Computed values

Y3Mg3IrCuAl (P-6) by r2SCAN => distance to the convex hull 15 meV/atom, cohesive energy 4.00 eV atom⁻¹, DOS at EF 0.80 per eV per atom, Sommerfeld parameter γ from the bare DOS at EF 17.01 mJ/(mol K²), D_calc 5.21 g/cm³, spin-orbit-corrected formation energy per atom -0.432 eV atom⁻¹
V2Rh3Pt4 (C2/m, no. 12) by r2SCAN => distance to the convex hull 40 meV/atom, cohesive energy 5.79 eV atom⁻¹, DOS at EF 0.95 per eV per atom, Sommerfeld parameter γ from the bare DOS at EF 20.25 mJ/(mol K²), D_calc 15.46 g/cm³, spin-orbit-corrected formation energy per atom -0.410 eV atom⁻¹
CsTi5Se8 (C2/m, no. 12) by r2SCAN => distance to the convex hull 0.0 meV/atom, cohesive energy 4.59 eV atom⁻¹, DOS at EF 0.40 per eV per atom, Sommerfeld parameter γ from the bare DOS at EF 13.0 mJ/(mol K²), D_calc 5.26 g/cm³
YAg2 (I4/mmm, no. 139) by r2SCAN => distance to the convex hull 0.0 meV/atom, cohesive energy 3.60 eV atom⁻¹, DOS at EF 0.38 per eV per atom, Sommerfeld parameter γ from the bare DOS at EF 2.70 mJ/(mol K²), D_calc 7.94 g/cm³
Y2Ti3Ge4 (P2_1/c, no. 14) by r2SCAN => distance to the convex hull 0.0 meV/atom, cohesive energy 5.08 eV atom⁻¹, DOS at EF 0.55 per eV per atom, Sommerfeld parameter γ from the bare DOS at EF 11.79 mJ/(mol K²), D_calc 6.01 g/cm³
Fe3O2(O2)3 (R-3m) by r2SCAN+U => distance to the convex hull 257 meV/atom, DOS at EF 0.06 per eV per atom, Sommerfeld parameter γ from the bare DOS at EF 1.5 mJ/(mol K²), D_calc 4.12 g/cm³
Ta5Mo4Ir (P4/mmm, no. 123) by r2SCAN => distance to the convex hull 58 meV/atom, cohesive energy 7.24 eV atom⁻¹, DOS at EF 0.50 per eV per atom, Sommerfeld parameter γ from the bare DOS at EF 11.8 mJ/(mol K²), D_calc 14.85 g/cm³, spin-orbit-corrected formation energy per atom -0.305 eV atom⁻¹
Na2U3Po6 (C2/m, no. 12) by r2SCAN+rVV10 => distance to the convex hull 23 meV/atom, cohesive energy 3.99 eV atom⁻¹, DOS at EF 0.48 per eV per atom, Sommerfeld parameter γ from the bare DOS at EF 12.4 mJ/(mol K²), D_calc 8.29 g/cm³, spin-orbit-corrected formation energy per atom -0.707 eV atom⁻¹
TiW2Se2S4 (P3m1, no. 156) by r2SCAN+rVV10 => distance to the convex hull 108 meV/atom, cohesive energy 5.32 eV atom⁻¹, DOS at EF 0.07 per eV per atom, Sommerfeld parameter γ from the bare DOS at EF 1.44 mJ/(mol K²), D_calc 6.53 g/cm³, spin-orbit-corrected formation energy per atom -0.921 eV atom⁻¹
ZrCu2 (I4/mmm, no. 139) by r2SCAN => distance to the convex hull 68 meV/atom, cohesive energy 4.61 eV atom⁻¹, DOS at EF 0.37 per eV per atom, Sommerfeld parameter γ from the bare DOS at EF 2.61 mJ/(mol K²), D_calc 7.93 g/cm³
Ca8Ir2Au (Cm) by r2SCAN => distance to the convex hull 56 meV/atom, cohesive energy 3.48 eV atom⁻¹, DOS at EF 0.43 per eV per atom, Sommerfeld parameter γ from the bare DOS at EF 11.2 mJ/(mol K²), D_calc 4.62 g/cm³, spin-orbit-corrected formation energy per atom -0.343 eV atom⁻¹
ThAgIn (P6_3/mmc, no. 194) by r2SCAN => distance to the convex hull 16 meV/atom, cohesive energy 4.06 eV atom⁻¹, DOS at EF 0.73 per eV per atom, Sommerfeld parameter γ from the bare DOS at EF 5.13 mJ/(mol K²), D_calc 10.2 g/cm³, spin-orbit-corrected formation energy per atom -0.320 eV atom⁻¹
Fe3Pd2 (P4/mmm, no. 123) by r2SCAN => distance to the convex hull 13 meV/atom, cohesive energy 4.53 eV atom⁻¹, DOS at EF 0.63 per eV per atom, Sommerfeld parameter γ from the bare DOS at EF 7.40 mJ/(mol K²), D_calc 9.44 g/cm³
Ba2Zn2GeSi (P-6m2, no. 187) by r2SCAN => distance to the convex hull 1 meV/atom, cohesive energy 3.13 eV atom⁻¹, DOS at EF 0.19 per eV per atom, Sommerfeld parameter γ from the bare DOS at EF 2.64 mJ/(mol K²), D_calc 5.14 g/cm³
TiNiRuZn (Pmmm, no. 47) by r2SCAN => distance to the convex hull 78 meV/atom, cohesive energy 4.74 eV atom⁻¹, DOS at EF 0.19 per eV per atom, Sommerfeld parameter γ from the bare DOS at EF 1.84 mJ/(mol K²), D_calc 8.72 g/cm³
La3Ni4Si4 (Immm) by r2SCAN => distance to the convex hull 11 meV/atom, cohesive energy 5.22 eV atom⁻¹, DOS at EF 0.79 per eV per atom, Sommerfeld parameter γ from the bare DOS at EF 20.4 mJ/(mol K²), D_calc 6.24 g/cm³
Ti5TaC5 (C2/m) by r2SCAN => distance to the convex hull 26 meV/atom, cohesive energy 7.25 eV atom⁻¹, DOS at EF 0.34 per eV per atom, Sommerfeld parameter γ from the bare DOS at EF 8.7 mJ/(mol K²), D_calc 6.45 g/cm³, spin-orbit-corrected formation energy per atom -0.934 eV atom⁻¹
Eu3GeO5 (Cmc2_1, no. 36) by r2SCAN => distance to the convex hull 142 meV/atom, cohesive energy 5.46 eV atom⁻¹, DOS at EF 0.07 per eV per atom, Sommerfeld parameter γ from the bare DOS at EF 1.35 mJ/(mol K²), D_calc 7.53 g/cm³
Ca3LaAl8 (P3m1, no. 156) by r2SCAN => distance to the convex hull 20 meV/atom, cohesive energy 3.63 eV atom⁻¹, DOS at EF 0.48 per eV per atom, Sommerfeld parameter γ from the bare DOS at EF 13.7 mJ/(mol K²), D_calc 3.05 g/cm³
Ca2Ni4AsP3 (P-4m2, no. 115) by r2SCAN => distance to the convex hull 70 meV/atom, cohesive energy 4.40 eV atom⁻¹, DOS at EF 0.56 per eV per atom, Sommerfeld parameter γ from the bare DOS at EF 13.2 mJ/(mol K²), D_calc 5.43 g/cm³
SrAu2ZnIn (I-4m2) by r2SCAN => distance to the convex hull 22 meV/atom, cohesive energy 3.08 eV atom⁻¹, DOS at EF 0.48 per eV per atom, Sommerfeld parameter γ from the bare DOS at EF 5.70 mJ/(mol K²), D_calc 9.52 g/cm³, spin-orbit-corrected formation energy per atom -0.591 eV atom⁻¹
Zr3PdPt2Al3 (P-62m) by r2SCAN => distance to the convex hull 0.0 meV/atom, cohesive energy 5.84 eV atom⁻¹, DOS at EF 0.25 per eV per atom, Sommerfeld parameter γ from the bare DOS at EF 5.40 mJ/(mol K²), D_calc 8.86 g/cm³, spin-orbit-corrected formation energy per atom -1.032 eV atom⁻¹
Ba2AgZrS5 (Cmc2_1, no. 36) by r2SCAN+rVV10 => distance to the convex hull 87 meV/atom, cohesive energy 4.92 eV atom⁻¹, DOS at EF 0.31 per eV per atom, Sommerfeld parameter γ from the bare DOS at EF 6.57 mJ/(mol K²), D_calc 4.68 g/cm³
ordered Sr0.5Ca0.5Ge (Pmc2_1, no. 26) by r2SCAN => distance to the convex hull 29 meV/atom, cohesive energy 3.62 eV atom⁻¹, DOS at EF 0.32 per eV per atom, Sommerfeld parameter γ from the bare DOS at EF 1.48 mJ/(mol K²), D_calc 4.24 g/cm³
LiNpZrSe4 (Imma, no. 74) by r2SCAN+rVV10 => distance to the convex hull 39 meV/atom, cohesive energy 4.96 eV atom⁻¹, DOS at EF 0.08 per eV per atom, Sommerfeld parameter γ from the bare DOS at EF 1.33 mJ/(mol K²), D_calc 5.76 g/cm³, spin-orbit-corrected formation energy per atom -1.605 eV atom⁻¹
Sr2Au3AlGe4 (P-4m2, no. 115) by r2SCAN => distance to the convex hull 43 meV/atom, cohesive energy 3.81 eV atom⁻¹, DOS at EF 0.27 per eV per atom, Sommerfeld parameter γ from the bare DOS at EF 6.3 mJ/(mol K²), D_calc 8.48 g/cm³, spin-orbit-corrected formation energy per atom -0.528 eV atom⁻¹
Nb2NiSeS4 (Cmcm, no. 63) by r2SCAN+rVV10 => distance to the convex hull 65 meV/atom, cohesive energy 5.18 eV atom⁻¹, DOS at EF 0.21 per eV per atom, Sommerfeld parameter γ from the bare DOS at EF 3.92 mJ/(mol K²), D_calc 4.67 g/cm³
AgMnS2 (C2/m, no. 12) by r2SCAN => distance to the convex hull 28 meV/atom, cohesive energy 3.60 eV atom⁻¹, DOS at EF 0.22 per eV per atom, Sommerfeld parameter γ from the bare DOS at EF 2.08 mJ/(mol K²), D_calc 4.79 g/cm³
LaScNi2Ge2 (P-3m1, no. 164) by r2SCAN => distance to the convex hull 0.0 meV/atom, cohesive energy 5.01 eV atom⁻¹, DOS at EF 0.40 per eV per atom, Sommerfeld parameter γ from the bare DOS at EF 5.64 mJ/(mol K²), D_calc 6.82 g/cm³
NbOsB (Pbam, no. 55) by r2SCAN => distance to the convex hull 0.0 meV/atom, cohesive energy 7.51 eV atom⁻¹, DOS at EF 0.33 per eV per atom, Sommerfeld parameter γ from the bare DOS at EF 2.34 mJ/(mol K²), D_calc 13.25 g/cm³, spin-orbit-corrected formation energy per atom -0.581 eV atom⁻¹
LaCo4Cu (P-6m2, no. 187) by r2SCAN => distance to the convex hull 121 meV/atom, cohesive energy 4.40 eV atom⁻¹, DOS at EF 0.73 per eV per atom, Sommerfeld parameter γ from the bare DOS at EF 10.32 mJ/(mol K²), D_calc 8.30 g/cm³
Sc2MgCo (P4/mmm, no. 123) by r2SCAN => distance to the convex hull 0.0 meV/atom, cohesive energy 3.85 eV atom⁻¹, DOS at EF 0.30 per eV per atom, Sommerfeld parameter γ from the bare DOS at EF 2.84 mJ/(mol K²), D_calc 3.64 g/cm³